Computed values

Compound; Functional; Remark; Result
Pnma NiGe(001) on R-3 MnTiO3(01-12); r2SCAN+rVV10; this method failed a lab check: work of separation; interfacial work of separation 1.12 J m⁻²
Cmc21 Al4CO4(010) on C2/c CaGa4O7(100); r2SCAN+rVV10; -; "interfacial work of separation 2.08 J m⁻²; closest atomic contact across the interface 1.85 Å; interfacial dipole shift 0.942 eV"
Au(111) [Fm-3m] deposited on MgAu(110) [Pm-3m], lattice match 4; r2SCAN+rVV10; -; "interfacial work of separation 2.30 J m⁻²; closest atomic contact across the interface 2.60 Å; ΔΦ (film relative to the substrate) 1.07 eV"
CdS(110) [F-43m] deposited on InGaO3(11-20) [P6_3/mmc]; r2SCAN+rVV10; -; "interfacial work of separation 0.928 J m⁻²; closest atomic contact across the interface 2.24 Å; interfacial dipole shift 1.06 eV"
ZnGeP2(110) [I-42d] deposited on CuCl(110) [F-43m]; r2SCAN+rVV10; -; "interfacial work of separation 1.08 J m⁻²; minimum atom–atom separation across the interface 2.17 Å; potential step due to the interface dipole 0.12 eV"
Sc5Ge3(0001) [P6_3/mcm] deposited on Nb4AlC3(0001) [P6_3/mmc]; r2SCAN+rVV10; -; "interfacial work of separation 3.41 J m⁻²; closest atomic contact across the interface 2.72 Å; ΔΦ (film relative to the substrate) -0.33 eV"
ZnS(10-10) [P6_3mc] [4H polytype] deposited on GeTe(111) [Fm-3m]; r2SCAN+rVV10; -; "interfacial work of separation 0.45 J m⁻²; closest atomic contact across the interface 2.42 Å; interfacial dipole shift 0.72 eV"
P-3m1 SrZn2P2(0001) on Fm-3m K2Pt(111); r2SCAN+rVV10; -; "interfacial work of separation 0.58 J m⁻²; closest atomic contact across the interface 2.58 Å; interfacial dipole shift 2.48 eV"
In(101) [I4/mmm] deposited on GeO2(100) [P4_2/mnm]; r2SCAN+rVV10; this method failed a lab check: work of separation; interfacial work of separation 0.562 J m⁻²
MoS2(0001) [R3m] deposited on AlGaN2(100) [Pmc2_1] [wurtzite (11-20)]; r2SCAN+rVV10; -; "interfacial work of separation 0.381 J m⁻²; closest atomic contact across the interface 2.90 Å; interfacial dipole shift -0.187 eV"
Ni(111) in contact with N-ended Ta2N(11−21); r2SCAN+rVV10; this method failed its lab check; "interfacial work of separation 3.20 J m⁻²; adhesion work (no more than twice the surface energy of the metal) 3.20 J m⁻²; contact angle θ 73 °"
Tm(0001) [P6_3/mmc] deposited on Ta(111) [Im-3m]; r2SCAN+rVV10; -; "interfacial work of separation 3.50 J m⁻²; closest atomic contact across the interface 2.84 Å; ΔΦ (film relative to the substrate) -0.482 eV"
YNbO4(22-1) [C2/c] deposited on SrGeO3(10-1) [C2/c]; r2SCAN+rVV10; -; "interfacial work of separation 1.12 J m⁻²; closest atomic contact across the interface 2.00 Å; interfacial dipole shift 0.53 eV"
P-3m1 Pr2O2Se(0001) on Fm-3m SrF2(111); r2SCAN+rVV10; -; "interfacial work of separation 1.50 J m⁻²; closest atomic contact across the interface 2.41 Å; interfacial dipole shift 0.05 eV"
SrS(100) [Fm-3m] deposited on AgGaS2(101) [I-42d]; r2SCAN+rVV10; -; "interfacial work of separation 0.58 J m⁻²; closest atomic contact across the interface 2.49 Å; interfacial dipole shift -1.57 eV"
Fm-3m LaSe(100) on R-3m SnSb2Te4(0001); r2SCAN+rVV10; this method failed a lab check: work of separation; interfacial work of separation 0.77 J m⁻²